We ran HSE06 with spin–orbit coupling on the In$_{0.75}$Ga$_{0.25}$As$_{0.8125}$P$_{0.1875}$/InP heterojunction on InP(110) and found that its electron barrier from In$_{0.75}$Ga$_{0.25}$As$_{0.8125}$P$_{0.1875}$ into InP is 0.299 eV, its hole barrier from In$_{0.75}$Ga$_{0.25}$As$_{0.8125}$P$_{0.1875}$ into InP is 0.440 eV, its calculated E$_{g}$(In$_{0.75}$Ga$_{0.25}$As$_{0.8125}$P$_{0.1875}$) is 0.646 eV and its calculated E$_{g}$(InP) is 1.384 eV. When Tl$_{2}$VBr$_{5}$Cl (space group I4mm) is calculated with r²SCAN+U+rVV10, the volume is 28.5 Å³ per atom. We ran r2SCAN on Hf$_{2}$GeN (space group P6$_{3}$/mmc) and found that its Hf-5d N(E$_{F}$) per eV per Hf atom is 0.46, its Ge-4s N(E$_{F}$) per eV per Ge atom is 0.023, its Ge-4p N(E$_{F}$) per eV per Ge atom is 0.27 and its N-2p N(E$_{F}$) per eV per N atom is 0.069. We ran PBE+D3 on K$_{2}$Si$_{2}$O$_{5}$ (space group Cc) and found that its calculated smallest direct gap is 4.51 eV. When MoTe$_{2}$ monolayer/TiN(110) is calculated with r²SCAN+rVV10, the unrelaxed work of adhesion is 1.15 J/m2, the interface distance d is 2.63 Å, the WF of the contact is 3.07 eV and the vacuum level (VL) shift due to the added sheet is 0.958 eV. We ran HSE06 on a substitutional F impurity at the N site in non-crystalline SiNO (atomic ratio Si:N:O = 36.4:18.2:45.5) (remark: this method failed its lab check in oxides; a learned potential made the glass; HSE06 spreads holes too much in silica) and found that its standard deviation over sites of the +2/0 transition level above the valence band edge is 0.59 eV. We ran r2SCAN on BeZn$_{3}$O$_{4}$ (space group P$\bar{4}$m2) and found that its calculated bandgap energy is 1.78 eV. We ran HSE06 on La-for-Ni substitution at the NiSi/Si interface, NiSi(001) ∥ Si(001) (1.12×10¹⁴ per cm²) (remark: another sort of site lies lower; an idealized interface; the same calculation in r2SCAN failed its lab check) and found that its Schottky barrier height for electrons, φ$_{Bn}$ is 0.63 eV and its Schottky barrier height for holes is 0.52 eV. When Hf$_{5}$Zn$_{4}$Al (space group P4/mmm) is calculated with HSE12s, the calculated bandgap energy is 0.00 eV. We ran r²SCAN+rVV10 on La7Bi3N2 (space group I4/mmm) and found that its worst-axis ρ$_{0λ}$ is 96.3 ×10⁻¹⁶ Ω m². We ran r2SCAN on Ti3Cr8Al (space group R3m) and found that its worst-axis ρ$_{0λ}$ is 19.3 ×10⁻¹⁶ Ω m². We ran r²SCAN+rVV10 on Zn2TeS (space group P-4m2) and found that its magnetic moment is 0.00 μ_B/atom. When Ba3Ge2Te6 (space group I4/mmm) is calculated with r²SCAN+rVV10, the wavelength of the dip in R(λ) is 610 nm and the dip reflectance is 20 %. We ran r²SCAN+rVV10 on SrCaMgSbAs (space group Cmc2$_{1}$) and found that its G is 30.7 GPa, its Young's modulus E is 74.6 GPa, its negative ratio of transverse to axial strain is 0.21, its crystallographic density D$_{x}$ is 4.07 g/cm³, its bulk modulus is 42.9 GPa and its universal elastic anisotropy (A$_{U}$) is 0.13. We ran r2SCAN on Zn7HfPO4N5 (space group Cc) and found that its volume is 11.8 Å³ per atom. When an ultrathin sheet of Hf$_{3}$ZrS$_{8}$ (space group R$\bar{3}$m) (2 layers) is calculated with HSE06+D3, the cleaving energy is 0.24 J/m2. We ran r2SCAN on VWRuPt (space group Pmmm) and found that its electric field gradient (EFG) V$_{zz}$ at vanadium nuclei is 2.45 ×10²¹ V/m², its η of the EFG at V is 0.52, its V quadrupolar coupling constant C$_{Q}$ (absolute value) is 3.08 MHz, its maximum vanadium nuclear quadrupole resonance (NQR) frequency is 0.641 MHz and its electric field gradient (EFG) V$_{zz}$ at tungsten nuclei is -1.55 ×10²¹ V/m². When MnSnGeO6 (space group P42nm) is calculated with r²SCAN+U, the absolute local spin moment on Mn including SOC is 2.64 μB and the net spin moment with SOC is 3.00 μB per formula unit. When Li$_{4}$PuO$_{4}$ (space group C2/m) is calculated with r2SCAN, the absolute local spin moment on Pu including SOC is 3.27 μB. We ran HSE06 on the In$_{2}$GeS$_{4}$(201) surface (space group C2/m) (outermost layer S, subsurface S and In, from the bulk band edges) and found that its surface electron affinity χ is 4.28 eV. We ran r2SCAN on Cu$_{5}$Au$_{3}$Zn$_{3}$ (space group Cm) and found that its ΔE$_{f}$ is -0.07 eV/atom. When antisite As on the In sublattice in cubic InAs (space group F$\bar{4}$3m) (in the growth that favours it most) is calculated with r²SCAN+rVV10 with HSE06 band edges (remark: further charges may be stable), the ΔE$_{f}$(q = +2) with the Fermi energy at the VBM is 0.69 eV and the ΔE$_{f}$(q = +1) with the Fermi energy at the VBM is 0.84 eV. When BaCaTa$_{2}$O$_{6}$ (space group P4/mmm) is calculated with r2SCAN, the density of electronic states g(E) within roughly 0.2 eV on either side of the Fermi level is 0.241 states/eV per atom. We ran r²SCAN with HSE06 band edges on a substitutional F impurity at the O site in Ca$_{3}$Al$_{2}$O$_{6}$ (space group I4/mmm) (site 8g at 0 0.5 0.08, in the growth that favours it most) and found that its ΔE$_{f}$(q = +1) with the Fermi energy at the VBM is -2.28 eV, its ΔE$_{f}$(q = 0) with the Fermi energy at the VBM is 1.31 eV and its ΔE$_{f}$(q = -1) with the Fermi energy at the VBM is 5.29 eV.